DFT results

| Crystal | Symmetry | Case | Theory | Result |
|---|---|---|---|---|
| potassium plumbate | #62 | 300 K | DFT (r2SCAN) | cubic forces at classical thermal displacements percent of harmonic 20; four phonon percent of heat carrying phonons scattering 13; tunnelling percent of conductivity 19 |
| vanadium monotelluride | #129 | 300 K | r2SCAN+rVV10 | cubic forces at classical thermal displacements percent of harmonic 16; four phonon percent of heat carrying phonons scattering 8; tunnelling percent of conductivity 0.00 |
| lithium nitridotungstate | #137 | 300 K | DFT (r2SCAN) | cubic forces at classical thermal displacements percent of harmonic 17; four phonon percent of heat carrying phonons scattering 4; tunnelling percent of conductivity 6 |
| BaTiGe₂O₇ | #5 | 300 K | DFT (r2SCAN) | cubic forces at classical thermal displacements percent of harmonic 15; four phonon percent of heat carrying phonons scattering 9; tunnelling percent of conductivity 12 |
| Sr3CoRhO6 | C2/c | at 300 K | r2SCAN+U | cubic forces at classical thermal displacements percent of harmonic 15; four phonon percent of heat carrying phonons scattering 18; tunnelling percent of conductivity 25 |
| Mn₂PtSe₆ | #12 | 600 K | r2SCAN+rVV10 | cubic forces at classical thermal displacements percent of harmonic 25; four phonon percent of heat carrying phonons scattering 11; tunnelling percent of conductivity 1 |
| Sr2TcO4 | I4/mmm | at 600 K | DFT (r2SCAN) | cubic forces at classical thermal displacements percent of harmonic 21; four phonon percent of heat carrying phonons scattering 22; tunnelling percent of conductivity 15 |
| BaCu₂V₂O₈ | #122 | 600 K | DFT (r2SCAN) | cubic forces at classical thermal displacements percent of harmonic 21; four phonon percent of heat carrying phonons scattering 14; tunnelling percent of conductivity 54 |
| Ag2PbO2 | C2/c | at 300 K | DFT (r2SCAN) | cubic forces at classical thermal displacements percent of harmonic 23; four phonon percent of heat carrying phonons scattering 18; tunnelling percent of conductivity 7 |
| ZnAl₂SeS₃ | #1 | 600 K | DFT (r2SCAN) | cubic forces at classical thermal displacements percent of harmonic 24; four phonon percent of heat carrying phonons scattering 12; tunnelling percent of conductivity 2 |
| LaGaOS2 | Pca21 | at 300 K | DFT (r2SCAN) | cubic forces at classical thermal displacements percent of harmonic 17; four phonon percent of heat carrying phonons scattering 5; tunnelling percent of conductivity 4 |
| Zn₂FeAl₃O₈ | #166 | 600 K | r2SCAN+U | cubic forces at classical thermal displacements percent of harmonic 18; four phonon percent of heat carrying phonons scattering 6; tunnelling percent of conductivity 7 |
| Li2NiO2 | Immm | at 600 K | r2SCAN+U | cubic forces at classical thermal displacements percent of harmonic 24; four phonon percent of heat carrying phonons scattering 12; tunnelling percent of conductivity 3 |
| MgRuIrO6 | P-31c | at 600 K | DFT (r2SCAN) | cubic forces at classical thermal displacements percent of harmonic 22; four phonon percent of heat carrying phonons scattering 4; tunnelling percent of conductivity 6 |
| CaAsP | #6 | 600 K | DFT (r2SCAN) | cubic forces at classical thermal displacements percent of harmonic 28; four phonon percent of heat carrying phonons scattering 10; tunnelling percent of conductivity 8 |
| MnV2O6 | C2/c | at 300 K | r2SCAN+U | cubic forces at classical thermal displacements percent of harmonic 16; four phonon percent of heat carrying phonons scattering 26; tunnelling percent of conductivity 17 |
| calcium metatantalate | #12 | 600 K | DFT (r2SCAN) | cubic forces at classical thermal displacements percent of harmonic 20; four phonon percent of heat carrying phonons scattering 10; tunnelling percent of conductivity 11 |
| SrYAgSe₃ | #11 | 300 K | r2SCAN+rVV10 | cubic forces at classical thermal displacements percent of harmonic 20; four phonon percent of heat carrying phonons scattering 10; tunnelling percent of conductivity 12 |
| kieserite-type FeSO₄·H₂O | - | 300 K | r2SCAN+U | cubic forces at classical thermal displacements percent of harmonic 15 |
| MgHg₂Te₃ | #36 | 300 K | r2SCAN+rVV10 | cubic forces at classical thermal displacements percent of harmonic 28; four phonon percent of heat carrying phonons scattering 39; tunnelling percent of conductivity 23 |